Calculations on Cu2CdI4 (I-42m, no. 121) with HSE06+D3 yield a total magnetic moment of 0.00 μB per formula unit.

Calculations on HfNbTi2O8 (Cmm2, no. 35) with r2SCAN (remark: another spin order may be lower) yield a total magnetic moment of 1.00 μB per formula unit.

Calculations on Cs3Pd3Tl4 (P3m1, no. 156) with r2SCAN yield a total magnetic moment of 0.00 μB per formula unit.

Calculations on barium zinc oxysulfide (Cmcm, no. 63) with r²SCAN+rVV10 yield a total magnetic moment of 0.00 μB per formula unit.

Calculations on ScTiTe2 (P-3m1, no. 164) with PBEsol yield a total magnetic moment of 0.00 μB per formula unit.

Calculations on ZrVH4 (R-3m, no. 166) with PBE (remark: doubtful; another spin order may be lower) yield a total magnetic moment of 1.25 μB per formula unit.

With HSE06+D3, we obtain for Li2PdCl6 (P-1) a total magnetic moment of 0.00 μB per formula unit.

Calculations on YIn3O3 (Cmc21) with r2SCAN yield a total magnetic moment of 0.00 μB per formula unit.

With PBE+U, we obtain for GdFe10Si2 (Immm) (remark: another spin order may be lower) a total magnetic moment of 13.21 μB per formula unit.

With r²SCAN+U, we obtain for Na3Co(CO3)(PO4) (P21/m) a total magnetic moment of 0.00 μB per formula unit.

Calculations on CuCoInO4 (P4122, no. 91) with r²SCAN+U yield a total magnetic moment of 1.00 μB per formula unit.

Calculations on VPtS2Te2 (P2/m, no. 10) with r²SCAN+D3(BJ) (remark: another spin order may be lower) yield a total magnetic moment of 1.68 μB per formula unit.

With r²SCAN+U, we obtain for La2CuFeO6 (Pmn21, no. 31) a total magnetic moment of 0.00 μB per formula unit.

With r²SCAN+rVV10, we obtain for TiVMoSe5 (P21/m, no. 11) a total magnetic moment of 0.00 μB per formula unit.

With PBE, we obtain for Cu2TiPd (P4/mmm) (remark: another spin order may be lower) a total magnetic moment of 1.36 μB per formula unit.

With r2SCAN, we obtain for Cd2PtO4 (Pbam, no. 55) a total magnetic moment of 0.00 μB per formula unit.

With LDA, we obtain for U2Ir2Ga (P4/mbm) a total magnetic moment of 0.11 μB per formula unit.

With r2SCAN, we obtain for TiVB4 (Immm, no. 71) a total magnetic moment of 0.00 μB per formula unit.

With r²SCAN+rVV10, we obtain for CdTh5Se4 (C2/m, no. 12) a total magnetic moment of 0.00 μB per formula unit.

Calculations on LuFeNiH6 (F-43m, no. 216) with r2SCAN yield a total magnetic moment of 0.00 μB per formula unit.

With r²SCAN+rVV10, we obtain for RbBeAs (P21/m, no. 11) a total magnetic moment of 0.00 μB per formula unit.

Calculations on Co2RhNi2Al5 (P4mm, no. 99) with PBEsol (remark: doubtful) yield a total magnetic moment of 0.20 μB per formula unit.

Calculations on UAsSe (P4/nmm, no. 129) with r2SCAN yield a total magnetic moment of 2.66 μB per formula unit.

With r²SCAN+rVV10, we obtain for SnMo31S64 (P-6m2, no. 187) a total magnetic moment of 0.00 μB per formula unit.